DFT results

r2SCAN with HSE06 band edges gives Zr_Er in Bi2ErO4Cl (P4/mmm) (in the growth that favours it most) a defect formation energy at the valence band maximum (q = +1) of -2.08 eV and a defect formation energy at the valence band maximum (q = 0) of 0.36 eV.

PET-OMat-S (machine-learned potential) gives AlNi4La2Si3 (P-4m2) a formation energy from the elements of -0.75 eV atom⁻¹.

r2SCAN meta-GGA predicts that BiNb6Sb(110) (F4132) has a surface energy γ of 1.96 J m⁻².

r2SCAN with HSE06 band edges predicts that F_O in Li4CaB2O6 (Pnnm) (site 4g at 0.25 0.86 0) (remark: further charges may be stable) has an emission linewidth at 300 K for hole capture by the -1 charge state of 1.13 eV.